Simulation summary

Ca2PdTiO6 [P21/m], gap: HSE06, wavelength: 589, thickness: 500 by an independent-particle absorption spectrum (r2SCAN, shifted to HSE06's gap) => calculated blueshift of the optical absorption onset from the electronic band gap 0.35 eV, refractive index n (λ = 589 nm) 3.14, birefringence (λ = 589 nm) 0.385
AlSnSbO6 [P312], gap: HSE06, wavelength: 589, thickness: 500 by an independent-particle absorption spectrum (r2SCAN, shifted to HSE06's gap) => calculated blueshift of the optical absorption onset from the electronic band gap 0.12 eV, variation of the optical absorption onset with polarisation 0.55 eV, absorption coefficient at 589 nm 0.00 per μm, maximum theoretical power conversion efficiency (PCE) of a solar absorber layer 500 nm thick 0.7 %, refractive index n (λ = 589 nm) 1.94, birefringence (λ = 589 nm) 0.052